Formula	Symmetry	System	Theory	Remark	Result
Al4Ni2RuMn	P4/mmm	-	PBEsol	-	polycrystalline shear wave velocity 3.398 km/s; θ_D^el 489.7 K
Ba4Sb2O (001)/GaSb (100) interface	-	-	r2SCAN+rVV10 with HSE06 band edges	-	valence band offset E_v(Ba4Sb2O) − E_v(GaSb) -0.69 eV; conduction band offset E_c(Ba4Sb2O) − E_c(GaSb) -0.35 eV
Ga3Rh2Sr	P6/mmm	-	r2SCAN	-	formation energy per atom -0.63 eV per atom
ThNH	F-43m	-	r2SCAN	-	number of electrons in occupied 1s states per H atom 1.1; mean energy of the filled hydrogen 1s states measured from the valence band edge -2.65 eV
TiInNiS3	P2_1/m	-	HSE06	-	theoretical E_g 0.16 eV
HfCu	P4mm	-	r2SCAN	-	N(E_F) including spin-orbit coupling 0.56 per eV per atom; cohesive energy with SOC 5.09 eV per atom
Au4YLa	-	(101) surface slab, about 10 Å thick, with Pd for the outermost Au	HSEsol+SOC	-	density of states within about 0.2 eV of the Fermi energy 0.397 states/eV per atom
Sn3MgSc	Pbcm	-	r2SCAN	-	first-neighbor distance r(Sn–Sn) 2.98 Å; nearest-neighbour bond length d(Mg–Sn) 3.00 Å; nearest-neighbour bond length d(Sc–Sn) 3.03 Å
Zn2AgCa3	P4/mmm	-	r2SCAN	-	number of electrons in occupied 4d states per Ag atom 9.9; occupied Ag 4d band centre relative to E_F -4.98 eV; number of electrons in occupied 3d states per Zn atom 10; occupied Zn 3d band centre relative to E_F -7.18 eV
C24H26Cl2N4O12	P2/c	-	r2SCAN+rVV10	-	Cl quadrupolar coupling constant C_Q (absolute value) 4.65 MHz; max. NQR freq. (Cl) 2.61 MHz
TiBa2S4	Pnma	Ta_Ti center	r2SCAN+rVV10 with HSE06 band edges	further charges may be stable	full width at half maximum of the emission band at room temperature for hole capture at charge 0 0.37 eV
Sc7SiS5	Cmcm	-	r2SCAN	-	volume per atom 18.5 Å³ per atom
InTeBr	P2_1/c	-	r2SCAN+rVV10	-	V_zz at the Br nucleus 31.6 ×10²¹ V/m²; electric field gradient asymmetry η at the bromine nucleus 0.02; Br quadrupolar coupling constant C_Q (absolute value) 236 MHz; max. NQR freq. (Br) 118 MHz
FeSr3SbO7	I4mm	-	r2SCAN+U	-	d ln M/d ln V 0.07; hydrostatic bulk modulus 116 GPa
Au6Ag2Sb	C2/m	-	r2SCAN	-	silver 4d density of states at the Fermi energy per eV per silver atom 0.059; gold 5d density of states at the Fermi energy per eV per gold atom 0.091; antimony 5s density of states at the Fermi energy per eV per antimony atom 0.093; antimony 5p density of states at the Fermi energy per eV per antimony atom 0.59
KSeO3F	P-3m1	-	r2SCAN	-	ΔE_hull 22 meV atom⁻¹; cohesion energy 3.53 eV per atom; crystal density 2.47 g/cm^3